Q: What does r2SCAN+rVV10 give for orthorhombic BaCeAuSe$_{2}$S (Cmcm)?
A: The nearest-neighbour Au–S distance is 2.59 angstrom, the nearest-neighbour Au–Se distance is 2.61 angstrom, the nearest-neighbour Ce–S distance is 2.87 angstrom and the nearest-neighbour Ba–S distance is 3.16 angstrom.

Task: estimate the r2SCAN+rVV10 result for alpha-As$_{2}$Te$_{3}$ (C2/m).
Answer: nearest-neighbour As–Te distance 2.64 angstrom

Task: estimate the r2SCAN meta-GGA result for orthorhombic Rb$_{2}$Al$_{2}$Si$_{3}$O$_{10}$ (Fdd2).
Answer: nearest-neighbour Si–O distance 1.61 angstrom, nearest-neighbour Al–O distance 1.74 angstrom and nearest-neighbour Rb–O distance 2.92 angstrom

Q: What does r2SCAN meta-GGA give for tetragonal Ni$_{3}$Pt$_{5}$ (P4/mmm)?
A: The nearest-neighbour Ni–Pt distance is 2.60 angstrom.

Q: What does r2SCAN meta-GGA give for monoclinic Tl$_{4}$P$_{2}$O$_{7}$ (C2/c)?
A: The nearest-neighbour P–O distance is 1.51 angstrom and the nearest-neighbour Tl–O distance is 2.54 angstrom.

Q: What does r2SCAN meta-GGA give for orthorhombic Rb$_{2}$Co$_{2}$PtS$_{4}$ (Fmmm)?
A: The nearest-neighbour Co–S distance is 2.24 angstrom, the nearest-neighbour Pt–S distance is 2.34 angstrom and the nearest-neighbour Rb–S distance is 3.40 angstrom.

Q: What does r2SCAN meta-GGA give for YZnSi (P63/mmc)?
A: The nearest-neighbour Zn–Si distance is 2.38 angstrom, the nearest-neighbour Y–Zn distance is 3.03 angstrom and the nearest-neighbour Y–Si distance is 3.06 angstrom.

Task: estimate the r2SCAN meta-GGA result for orthorhombic Bi$_{2}$SnO$_{5}$ (Pnma).
Answer: nearest-neighbour Sn–O distance 1.99 angstrom and nearest-neighbour Bi–O distance 2.15 angstrom

Task: estimate the r2SCAN+U result for CuMn(PO4)2 (P1).
Answer: nearest-neighbour P–O distance 1.48 angstrom, nearest-neighbour Mn–O distance 1.81 angstrom and nearest-neighbour Cu–O distance 1.91 angstrom

Task: estimate the r2SCAN meta-GGA result for tetragonal RhPdBi (P4/nmm).
Answer: nearest-neighbour Rh–Bi distance 2.73 angstrom and nearest-neighbour Pd–Bi distance 2.75 angstrom

Q: What does r2SCAN+rVV10 give for Ta2WTe2Se4 (P3m1)?
A: The nearest-neighbour Ta–Se distance is 2.60 angstrom and the nearest-neighbour W–Te distance is 2.71 angstrom.

Task: estimate the r2SCAN meta-GGA result for orthorhombic CsAgCdF$_{6}$ (Imma).
Answer: nearest-neighbour Ag–F distance 1.94 angstrom, nearest-neighbour Cd–F distance 2.18 angstrom and nearest-neighbour Cs–F distance 2.90 angstrom